Simulation summary

## C4H3Cl2NS in P21/c, at 3 GPa
rVV10 results
electron effective mass m*: 1.31 m₀

## NaLiTaNbTe4 in C2/m
PBEsol results
remark: doubtful
electron effective mass m*: 0.45 m₀